{"compound": "O2Sn3", "space_group": "Cmme, orthorhombic", "method": "r2SCAN+rVV10", "magnetic moment [μB/formula unit]": 0.00}
{"compound": "RhCu", "space_group": "Pmma", "method": "GGA-PBE", "remark": "another spin order may be lower", "magnetic moment [μB/formula unit]": 0.73}
{"compound": "CaI3LaTe", "space_group": "P21/m, monoclinic", "method": "r2SCAN+rVV10", "net moment per formula unit [μB]": 0.00}
{"compound": "K2LiAsO4", "space_group": "Pbca", "method": "r2SCAN meta-GGA", "net moment per formula unit [μB]": 0.00}
{"compound": "CaLa2N2", "space_group": "Immm, orthorhombic", "method": "r2SCAN meta-GGA", "net moment per formula unit [μB]": 0.63}
{"compound": "Fe3Ni2Pd4", "space_group": "C2/m, monoclinic", "method": "optB88-vdW", "remark": "another spin order may be lower", "magnetic moment [μB per formula unit]": 11.50}
{"compound": "MnVO(PO4)", "space_group": "C2/c", "method": "r2SCAN+rVV10", "remark": "the magnetic order is undecided", "net magnetic moment [μB/formula unit]": 0.00}
{"compound": "LiN2NaZn2", "space_group": "P-4m2, tetragonal", "method": "r2SCAN meta-GGA", "total magnetic moment [μB per formula unit]": 0.00}
{"compound": "NiAs-type vanadium phosphide", "method": "r2SCAN+rVV10", "total spin moment per formula unit [μB]": 0.00}
{"compound": "MoI3", "space_group": "P21/m", "method": "r2SCAN+U+rVV10", "net moment per formula unit [μB]": 0.00}
{"compound": "Eu3FeO", "space_group": "Pm-3m", "method": "GGA-PBE", "remark": "another spin order may be lower", "total magnetic moment [μB/formula unit]": 23.53}
{"compound": "YRh3P2", "space_group": "C2/m", "method": "r2SCAN meta-GGA", "magnetic moment per formula unit [μB]": 0.00}
{"compound": "AgPu(SO4)2", "space_group": "C2/m", "method": "r2SCAN+U", "magnetic moment per formula unit [μB]": 5.00}
{"compound": "CuBSeS", "space_group": "Cc", "method": "HSE06 hybrid DFT", "net magnetic moment [μB/formula unit]": 0.00}
{"compound": "Be4Ni2Zr3", "space_group": "C2/m, monoclinic", "method": "r2SCAN meta-GGA", "total spin moment [μB/formula unit]": 0.00}
{"compound": "Br7KMn2", "space_group": "Cmmm, orthorhombic", "method": "DFT-LDA", "remark": "not the ground state", "net magnetic moment [μB/formula unit]": 8.02}
{"compound": "FeZrTe", "space_group": "F-43m", "method": "r2SCAN+rVV10", "net moment per formula unit [μB]": 0.00}
{"compound": "Nb5Zr", "space_group": "P4/mmm, tetragonal", "method": "r2SCAN meta-GGA", "total spin moment [μB/formula unit]": 0.00}
{"compound": "CN2Nb2Ti", "space_group": "P3m1, trigonal", "method": "r2SCAN meta-GGA", "remark": "another spin order may be lower", "total magnetic moment [μB per formula unit]": 0.70}
{"compound": "sodium tetrachlorozincate (Na2ZnCl4)", "space_group": "I-4, tetragonal", "method": "r2SCAN+rVV10", "net magnetic moment [μB/formula unit]": 0.00}
{"compound": "CrNiS4Ti", "space_group": "Cm, monoclinic", "method": "r2SCAN meta-GGA", "remark": "the magnetic order is undecided", "net magnetic moment [μB/formula unit]": 0.00}
{"compound": "Cl2Co2O5Sr3", "space_group": "Ccce, orthorhombic", "method": "r2SCAN+U+rVV10", "net magnetic moment [μB per formula unit]": 0.00}
{"compound": "Be12C3N4", "space_group": "R3, rhombohedral", "method": "r2SCAN meta-GGA", "net magnetic moment [μB per formula unit]": 0.00}
{"compound": "GeIrMn6", "space_group": "Fm-3m, cubic", "method": "r2SCAN meta-GGA", "remark": "the magnetic order is undecided", "magnetic moment per formula unit [μB]": 6.73}
{"compound": "As2CaZr", "space_group": "R-3m, rhombohedral", "method": "r2SCAN meta-GGA", "magnetic moment [μB per formula unit]": 0.00}
{"compound": "Ba3FeN3", "space_group": "P63/m, hexagonal", "method": "r2SCAN+rVV10", "magnetic moment [μB per formula unit]": 0.00}
{"compound": "Fe4Al3Ge", "space_group": "P4/mmm", "method": "optB86b-vdW", "remark": "doubtful: the run may have ended in a false, metastable or unconverged electronic or spin state", "net magnetic moment [μB per formula unit]": 0.01}
{"compound": "AlBLiN4P", "space_group": "I-4, tetragonal", "method": "r2SCAN meta-GGA", "net magnetic moment [μB per formula unit]": 0.00}
{"compound": "La3CoRu", "space_group": "P21/m", "method": "r2SCAN meta-GGA", "magnetic moment [μB/formula unit]": 0.00}
{"compound": "YZn3N3", "space_group": "P63/m", "method": "HSE06 hybrid DFT", "net moment [μB per formula unit]": 0.00}
{"compound": "BiF7Pb2", "space_group": "Imm2, orthorhombic", "method": "GGA-PBEsol", "total magnetic moment [μB/formula unit]": 0.00}
{"compound": "TlSbP2S6", "space_group": "P21", "method": "r2SCAN+rVV10", "magnetic moment per formula unit [μB]": 0.00}